Computed values

## ScTiCu4Ga2 [P4/mmm]
r²SCAN results
hull distance: 10 meV/atom
cohesive energy (E_coh): 4.09 eV per atom
density of states at the Fermi level: 0.25 per eV per atom
bare Sommerfeld coefficient: 4.72 mJ/(mol K²)
D_calc: 7.32 g/cm^3

## Ba2Sr6RhPt [Fm-3m]
r²SCAN results
hull distance: 51 meV/atom
cohesive energy (E_coh): 2.88 eV per atom
density of states at the Fermi level: 0.64 per eV per atom
bare Sommerfeld coefficient: 15.2 mJ/(mol K²)
D_calc: 4.07 g/cm^3
formation energy E_f calculated with spin–orbit coupling (SOC): -0.264 eV per atom

## orthorhombic CoLa3O7 [Cmcm, no. 63]
r²SCAN+U results
hull distance: 124 meV/atom
density of states at the Fermi level: 0.20 per eV per atom
bare Sommerfeld coefficient: 5.2 mJ/(mol K²)
D_calc: 6.37 g/cm^3

## Y2PdGa12 [P4/nbm]
r²SCAN results
hull distance: 0.0 meV/atom
cohesive energy (E_coh): 3.52 eV per atom
density of states at the Fermi level: 0.24 per eV per atom
bare Sommerfeld coefficient: 8.4 mJ/(mol K²)
D_calc: 6.70 g/cm^3

## monoclinic Al2Fe8Si [C2/m, no. 12]
r²SCAN results
hull distance: 41 meV/atom
cohesive energy (E_coh): 4.64 eV per atom
density of states at the Fermi level: 0.58 per eV per atom
bare Sommerfeld coefficient: 15.2 mJ/(mol K²)
D_calc: 6.66 g/cm^3

## monoclinic Ti8C3N2 [C2/m, no. 12]
r²SCAN results
hull distance: 17 meV/atom
cohesive energy (E_coh): 6.55 eV per atom
density of states at the Fermi level: 0.44 per eV per atom
bare Sommerfeld coefficient: 13.5 mJ/(mol K²)
D_calc: 4.74 g/cm^3

## hexagonal Pb3FeCa5 [P63/mcm, no. 193]
r²SCAN results
hull distance: 245 meV/atom
cohesive energy (E_coh): 2.99 eV per atom
density of states at the Fermi level: 0.46 per eV per atom
bare Sommerfeld coefficient: 9.72 mJ/(mol K²)
D_calc: 5.53 g/cm^3
formation energy E_f calculated with spin–orbit coupling (SOC): -0.406 eV per atom

## monoclinic PdNbMnSe4 [Cm, no. 8]
r²SCAN results
hull distance: 118 meV/atom
cohesive energy (E_coh): 4.12 eV per atom
density of states at the Fermi level: 0.47 per eV per atom
bare Sommerfeld coefficient: 7.70 mJ/(mol K²)
D_calc: 6.45 g/cm^3

## hexagonal aluminum (Al) [P-62m, no. 189]
r²SCAN results
hull distance: 67 meV/atom
cohesive energy (E_coh): 3.53 eV per atom
density of states at the Fermi level: 0.41 per eV per atom
bare Sommerfeld coefficient: 0.97 mJ/(mol K²)
D_calc: 2.76 g/cm^3
experiment: Al (cubic, Fm-3m): density 2.7 g/cm³ (293 K); Al (fcc, Fm-3m): Sommerfeld coefficient 1.36 mJ/(mol K²); Al (phase not stated): cohesive energy 330.9 kJ/mol (sublimation enthalpy to atoms)

## monoclinic Au3IrBa7 [Cm, no. 8]
r²SCAN results
hull distance: 59 meV/atom
cohesive energy (E_coh): 3.35 eV per atom
density of states at the Fermi level: 0.60 per eV per atom
bare Sommerfeld coefficient: 15.4 mJ/(mol K²)
D_calc: 6.56 g/cm^3
formation energy E_f calculated with spin–orbit coupling (SOC): -0.461 eV per atom

## monoclinic TiAmNaO4 [P21/m, no. 11]
r²SCAN results
hull distance: 40 meV/atom
cohesive energy (E_coh): 5.79 eV per atom
density of states at the Fermi level: 0.14 per eV per atom
bare Sommerfeld coefficient: 2.31 mJ/(mol K²)
D_calc: 6.99 g/cm^3
formation energy E_f calculated with spin–orbit coupling (SOC): -3.039 eV per atom

## tetragonal BiSn4Pd3Ba2 [P-4m2, no. 115]
r²SCAN results
hull distance: 105 meV/atom
cohesive energy (E_coh): 3.79 eV per atom
density of states at the Fermi level: 0.45 per eV per atom
bare Sommerfeld coefficient: 10.7 mJ/(mol K²)
D_calc: 8.03 g/cm^3
formation energy E_f calculated with spin–orbit coupling (SOC): -0.613 eV per atom

## CaMg9Ag2 [I41/amd]
r²SCAN results
hull distance: 24 meV/atom
cohesive energy (E_coh): 2.03 eV per atom
density of states at the Fermi level: 0.46 per eV per atom
bare Sommerfeld coefficient: 12.8 mJ/(mol K²)
D_calc: 2.87 g/cm^3

## monoclinic Y4BCl5 [C2/m, no. 12]
r²SCAN+rVV10 results
hull distance: 10 meV/atom
cohesive energy (E_coh): 5.03 eV per atom
density of states at the Fermi level: 0.35 per eV per atom
bare Sommerfeld coefficient: 8.2 mJ/(mol K²)
D_calc: 3.75 g/cm^3

## hexagonal Sc2CPo [P63/mmc, no. 194]
r²SCAN results
hull distance: 16 meV/atom
cohesive energy (E_coh): 5.29 eV per atom
density of states at the Fermi level: 0.43 per eV per atom
bare Sommerfeld coefficient: 4.04 mJ/(mol K²)
D_calc: 6.77 g/cm^3
formation energy E_f calculated with spin–orbit coupling (SOC): -0.787 eV per atom

## Rh4AsP [R-3m]
r²SCAN results
hull distance: 7 meV/atom
cohesive energy (E_coh): 5.35 eV per atom
density of states at the Fermi level: 0.32 per eV per atom
bare Sommerfeld coefficient: 4.56 mJ/(mol K²)
D_calc: 9.78 g/cm^3

## YNbRu2 [P4/mmm]
r²SCAN results
hull distance: 0.0 meV/atom
cohesive energy (E_coh): 6.16 eV per atom
density of states at the Fermi level: 0.41 per eV per atom
bare Sommerfeld coefficient: 3.84 mJ/(mol K²)
D_calc: 9.04 g/cm^3

## orthorhombic AlSc3O [Cmmm, no. 65]
r²SCAN results
hull distance: 45 meV/atom
cohesive energy (E_coh): 5.22 eV per atom
density of states at the Fermi level: 0.49 per eV per atom
bare Sommerfeld coefficient: 5.80 mJ/(mol K²)
D_calc: 3.48 g/cm^3

## orthorhombic Pd2Cr [Pnma, no. 62]
r²SCAN results
hull distance: 0.0 meV/atom
cohesive energy (E_coh): 4.05 eV per atom
density of states at the Fermi level: 1.00 per eV per atom
bare Sommerfeld coefficient: 7.08 mJ/(mol K²)
D_calc: 9.93 g/cm^3

## orthorhombic Al9Ni4Y11 [Cmmm, no. 65]
r²SCAN results
hull distance: 7 meV/atom
cohesive energy (E_coh): 4.51 eV per atom
density of states at the Fermi level: 0.46 per eV per atom
bare Sommerfeld coefficient: 25.9 mJ/(mol K²)
D_calc: 4.67 g/cm^3

## hexagonal Zn4NiY [P-6m2, no. 187]
r²SCAN results
hull distance: 6 meV/atom
cohesive energy (E_coh): 2.82 eV per atom
density of states at the Fermi level: 0.51 per eV per atom
bare Sommerfeld coefficient: 7.26 mJ/(mol K²)
D_calc: 7.19 g/cm^3

## monoclinic Th5CeN6 [C2/m, no. 12]
r²SCAN results
hull distance: 0.0 meV/atom
cohesive energy (E_coh): 6.94 eV per atom
density of states at the Fermi level: 0.48 per eV per atom
bare Sommerfeld coefficient: 13.7 mJ/(mol K²)
D_calc: 11.15 g/cm^3
formation energy E_f calculated with spin–orbit coupling (SOC): -1.731 eV per atom

## CaYRu2Si2 [P4mm]
r²SCAN results
hull distance: 23 meV/atom
cohesive energy (E_coh): 5.47 eV per atom
density of states at the Fermi level: 0.53 per eV per atom
bare Sommerfeld coefficient: 7.44 mJ/(mol K²)
D_calc: 5.49 g/cm^3

## monoclinic Au5Rh2La5 [C2/m, no. 12]
r²SCAN results
hull distance: 23 meV/atom
cohesive energy (E_coh): 4.81 eV per atom
density of states at the Fermi level: 0.58 per eV per atom
bare Sommerfeld coefficient: 16.3 mJ/(mol K²)
D_calc: 10.29 g/cm^3
formation energy E_f calculated with spin–orbit coupling (SOC): -0.853 eV per atom

## rhombohedral ZrScN2 [R-3m, no. 166]
r²SCAN results
hull distance: 11 meV/atom
cohesive energy (E_coh): 6.92 eV per atom
density of states at the Fermi level: 0.24 per eV per atom
bare Sommerfeld coefficient: 2.28 mJ/(mol K²)
D_calc: 5.82 g/cm^3

## NaTl4Np3O12 [Im-3m]
r²SCAN results
hull distance: 16 meV/atom
cohesive energy (E_coh): 5.10 eV per atom
density of states at the Fermi level: 0.72 per eV per atom
bare Sommerfeld coefficient: 33.8 mJ/(mol K²)
D_calc: 8.98 g/cm^3
formation energy E_f calculated with spin–orbit coupling (SOC): -2.275 eV per atom

## Zr2ZnP [Amm2]
r²SCAN results
hull distance: 68 meV/atom
cohesive energy (E_coh): 5.00 eV per atom
density of states at the Fermi level: 0.55 per eV per atom
bare Sommerfeld coefficient: 5.20 mJ/(mol K²)
D_calc: 6.57 g/cm^3

## Rb2InNp3O12 [C2/m]
r²SCAN results
hull distance: 48 meV/atom
cohesive energy (E_coh): 5.47 eV per atom
density of states at the Fermi level: 0.59 per eV per atom
bare Sommerfeld coefficient: 25.0 mJ/(mol K²)
D_calc: 6.06 g/cm^3
formation energy E_f calculated with spin–orbit coupling (SOC): -2.684 eV per atom

## orthorhombic AlMgCa3 [Cmcm, no. 63]
r²SCAN results
hull distance: 44 meV/atom
cohesive energy (E_coh): 2.44 eV per atom
density of states at the Fermi level: 0.66 per eV per atom
bare Sommerfeld coefficient: 7.75 mJ/(mol K²)
D_calc: 1.85 g/cm^3

## La6RuAu2O [P21/c]
r²SCAN results
hull distance: 76 meV/atom
cohesive energy (E_coh): 4.99 eV per atom
density of states at the Fermi level: 0.77 per eV per atom
bare Sommerfeld coefficient: 18.2 mJ/(mol K²)
D_calc: 8.03 g/cm^3
formation energy E_f calculated with spin–orbit coupling (SOC): -1.044 eV per atom

## SrTiIr2Al [I-4m2]
r²SCAN results
hull distance: 85 meV/atom
cohesive energy (E_coh): 5.64 eV per atom
density of states at the Fermi level: 0.49 per eV per atom
bare Sommerfeld coefficient: 5.85 mJ/(mol K²)
D_calc: 9.34 g/cm^3
formation energy E_f calculated with spin–orbit coupling (SOC): -0.761 eV per atom

## cubic holmium hexaboride (HoB6) [Pm-3m, no. 221]
r²SCAN results
hull distance: 40 meV/atom
density of states at the Fermi level: 0.11 per eV per atom
bare Sommerfeld coefficient: 1.82 mJ/(mol K²)
D_calc: 5.63 g/cm^3
experiment: density 5.551 g/cm³ (X-ray density)